First-principles data

We ran r2SCAN+rVV10 on ZrP2S6 in C2/m and found that its cell volume V (18 atoms) is 443.0 Å³.
When Pb2Ge3C in P3m1 is calculated with r2SCAN+SOC, the unit cell volume (Z = 1) is 145.7 Å³ and the volume per atom is 24.28 Å³.
We ran DFT-HSE06 on wurtzstannite Cu2HgGeS4 and found that its unit cell volume (Z = 2) is 323.0 Å³ and its volume per atom is 20.19 Å³.
When InAsO4 in I41/amd is calculated with MS2, the unit cell volume (Z = 4) is 293.4 Å³ and the volume per atom is 12.23 Å³.
We ran DFT (LDA) on MoRu2Al in Fm-3m and found that its conventional cell volume (Z = 4) is 217.7 Å³.
When cubic diantimony trioxide is calculated with AM05, the volume of the conventional unit cell (80 atoms) is 1443 Å³ and the volume per atom is 18.04 Å³.
We ran DFT-PBEsol on wurtzite zinc(II) selenide in P63mc and found that its unit-cell volume is 89.83 Å³ and its number of atoms in the cell is 4.
We ran PET-OMat-S (machine-learned potential) on L12 Fe3Pt and found that its unit cell volume is 52.23 Å³, its number of atoms in the cell is 4 and its volume per atom is 13.06 Å³.